First-principles data

r2SCAN and HSE06 predicts that CuPtF6 [P-1] has a static k value of 5.
r2SCAN and r2SCAN+rVV10 predicts that C6H10N4O8S2Zn [P-1] has a static k value of 5.
PBEsol+U gives β-Cu2O7V2 a static k value of 10.
DFT-PBEsol gives the francium sodium selenide FrNaSe [P4/nmm, tetragonal] a static k value of 10.
r2SCAN and r2SCAN+rVV10 gives Zn(HSeO3)2·2H2O [P2_1/c, monoclinic] a static k value of 6.
DFT-r2SCAN predicts that GeO5Y2 [Cmc2_1, orthorhombic] has a static k value of 14.
DFT-r2SCAN gives the strontium magnesium zinc fluoride SrMg2ZnF8 [Cmmm, orthorhombic] a static k value of 10.
r2SCAN and HSE06 predicts that LiO2 [Pbca] has a static k value of 13.
DFT-r2SCAN gives BaCN2 [R-3m, rhombohedral] a static k value of 9.
r2SCAN+U and HSE06 gives As2F12MnO4S2 [Fdd2, orthorhombic] a static k value of 4.
DFT-r2SCAN gives the strontium aluminum oxide SrAl2O4 [C2, monoclinic] a static k value of 11.
Experiment gives CuSO4 (Pnma) a static permittivity of 10.3 (298 K). RPBE predicts that CuSO4 [Pnma] (remark: it relaxed far from the starting structure) has a static k value of 10.
r2SCAN and r2SCAN+rVV10 gives C2H8B2F6LiNO [Cmcm, orthorhombic] a static k value of 3.
DFT-PBEsol gives B2NP [P-4m2] (remark: doubtful) a static k value of 11.
DFT-r2SCAN gives Mg3HfZrTiN6 [C2] a static k value of 174.
r2SCAN+D3(BJ) gives the rubidium palladium fluoride Rb2PdF6 [P-3m1, trigonal] (at p = 5 GPa) a static k value of 5.
DFT-PBEsol predicts that thortveitite (O7Sc2Si2) [C2/m, monoclinic] has a static k value of 10.
Experimentally, GaN (wurtzite, P63mc) has a static permittivity of 8.9 (298 K). DFT-r2SCAN predicts that GaN [P42/mnm] has a static k value of 10.
DFT-PBEsol predicts that argyrodite ClLi6O5P has a static k value of 30.
DFT-r2SCAN predicts that alpha-BaHfO8P2 has a static k value of 12.
DFT-r2SCAN gives BaCaLaO6Sb [P-1, triclinic] a static k value of 24.
r2SCAN+U, with HSE06's ε∞ gives Mg2VO3 [Immm] a static k value of 9.